MgSc3O in Pm-3m, no. 221 was studied in SevenNet-l3i5 (machine-learned potential), where its cell volume V equals 90.22 Å³ and its number of atoms in the cell equals 5. YLaMgO4 in I4mm, no. 107 was studied in PBEsol, where its cell volume V equals 176.0 Å³ and its number of atoms in the cell equals 14. V3MoO6 in R3 was studied in r2SCANh, where its cell volume V (hexagonal axes, Z = 3) equals 311.4 Å³. InAu5Cu3 in Cm, no. 8 was studied in PBEsol, where its cell volume V equals 280.6 Å³ and its number of atoms in the cell equals 18. SbSO3F in P2_1/m, no. 11 was studied in r2SCAN, where its cell volume V (Z = 2) equals 194.6 Å³ and its volume per atom equals 16.22 Å³. Within r2SCAN, Pd3LaO4 in Pm-3n, no. 223 is found to have a cell volume V of 206.9 Å³, a number of atoms in the cell of 16 and a volume per atom of 12.93 Å³. RuCuBiO5 in C2/c, no. 15 was studied in r2SCAN, where its cell volume V equals 418.2 Å³ and its number of formula units Z equals 4. Ta3ZrSi4 in Pmm2, no. 25 was studied in PET-OMAD-S (machine-learned potential), where its cell volume V (Z = 1) equals 129.5 Å³. CdZn15 in P-6m2 was studied in r2SCAN, where its cell volume V equals 242.2 Å³, its number of atoms in the cell equals 16 and its volume per atom equals 15.14 Å³. BiMoF6 in R-3, no. 148 was studied in MACE-MPA-0 (machine-learned potential), where its cell volume V (hexagonal axes, 24 atoms) equals 432.7 Å³. PtCrTe4 in P-3m1, no. 164 was studied in PBEsol, where its cell volume V (Z = 1) equals 147.7 Å³. CaCdO2 in P4/mmm was studied in PW91+U, where its cell volume V (4 atoms) equals 59.74 Å³ and its volume per atom equals 14.94 Å³. Rb2BaO4 in Fddd, no. 70 was studied in r2SCAN, where its cell volume V (Z = 8) equals 1327 Å³. AuSb in Cmcm was studied in LDA (remark: doubtful: it relaxed to a cell whose proportions differ from the given one's by over 8%), where its cell volume V equals 183.2 Å³ and its number of formula units Z equals 4. BeS in P-3m1, no. 164 was studied in r2SCAN+D3(BJ), where its cell volume V equals 62.34 Å³ and its number of formula units Z equals 2. Al4As3Bi in P-4m2 was studied in PET-OMAD-S (machine-learned potential), where its cell volume V (Z = 1) equals 199.0 Å³. ZnCaSb in P-6m2, no. 187 was studied in r2SCAN, where its cell volume V equals 150.7 Å³ and its number of atoms in the cell equals 6. Within r2SCAN+rVV10, Bi4Y5P in I4/m, no. 87 is found to have a cell volume V of 588.2 Å³, a number of atoms in the cell of 20 and a volume per atom of 29.41 Å³. Within r2SCAN, AlWTa2 in P4/mmm, no. 123 is found to have a cell volume V of 67.12 Å³ and a number of atoms in the cell of 4. RuRhGaGe in F-43m was studied in MACE-MPA-0 (machine-learned potential), where its cell volume V equals 222.9 Å³ and its number of atoms in the cell equals 16. AuRbTe in P6_3/mmc, no. 194 was studied in PET-MAD-S 1.6 (machine-learned potential), where its cell volume V equals 202.7 Å³ and its number of atoms in the cell equals 6. ZnBaSi in P-6m2, no. 187 was studied in HSE12, where its cell volume V (3 atoms) equals 80.92 Å³ and its volume per atom equals 26.97 Å³. Rh2O3(II)-type In2O3 was studied in r2SCAN, where its cell volume V (20 atoms) equals 246.8 Å³. Sn6SrBa in R-3m, no. 166 was studied in r2SCAN, where its cell volume V (hexagonal axes) equals 1477 Å³ and its number of formula units Z equals 6.